Simulation summary

Task: estimate the r2SCAN linear response, mean field result for the palladium fluoride PdF2 (Pbca).
Answer: mean-field T_N from linear-response exchange constants 514 K

Task: estimate the r2SCAN linear response, mean field result for infinite-layer SrFeO2 (P4/mmm).
Answer: mean-field T_N from linear-response exchange constants 627 K

Task: estimate the r2SCAN linear response, mean field result for Ca3Mn2O7 (I4/mmm).
Answer: mean-field T_N from linear-response exchange constants 281 K

Q: What does r2SCAN linear response, mean field give for the barium cobalt oxide Ba2Co2O5 (C2/c) (transition: Néel)?
A: The mean-field T_N from linear-response exchange constants is 1027 K.

Q: What does r2SCAN linear response, mean field give for the thallium nickel chloride TlNiCl3 (Pm-3m) (transition: Néel)?
A: The mean-field T_N from linear-response exchange constants is 632 K.

Q: What does r2SCAN linear response, mean field give for In2CrAsTe3 (R3m)?
A: The mean-field T_N from linear-response exchange constants is 572 K.

Task: estimate the PBE+U linear response, mean field result for VPS3 (R-3) (transition: Néel).
Answer: mean-field T_N from linear-response exchange constants 660 K

Q: What does r2SCAN linear response give for the potassium palladium fluoride KPd2F6 (R-3) (transition: Néel)?
A: The mean-field T_N from linear-response exchange constants is 816 K, the θ_CW (linear response) is -688 K, the magnon band width W_mag (linear-response method) is 400 meV and the magnon velocity from linear response is 45.6 km/s.

Q: What does r2SCAN linear response, mean field give for the sodium cobalt sulfide Na2CoS2 (Ibam)?
A: The mean-field T_N from linear-response exchange constants is 474 K.

Task: estimate the r2SCAN linear response, mean field result for the sodium iron oxide NaFeO2 (Pna2_1) (transition: Néel).
Answer: mean-field T_N from linear-response exchange constants 1437 K

Q: What does r2SCAN linear response, mean field give for the lithium technetium oxide Li2TcO3 (C2/m)?
A: The mean-field T_N from linear-response exchange constants is 1431 K.

Q: What does r2SCAN linear response give for Sr2HfReO6 (Pmc21) (transition: Néel)?
A: The mean-field T_N from linear-response exchange constants is 1288 K, the θ_CW (linear response) is -998 K, the magnon band width W_mag (linear-response method) is 285 meV and the magnon velocity from linear response is 109.5 km/s.

Task: estimate the r2SCAN linear response, mean field result for the lanthanum actinium nickel oxide LaAcNi2O5 (P4/mmm).
Answer: mean-field T_N from linear-response exchange constants 627 K

Task: estimate the r2SCAN linear response, mean field result for cubanite (CuFe2S3) (Pnma).
Answer: mean-field T_N from linear-response exchange constants 1438 K

Task: estimate the r2SCAN linear response, mean field result for the nickel oxide Ni7O8 (Fm-3m) (transition: Néel).
Answer: mean-field T_N from linear-response exchange constants 552 K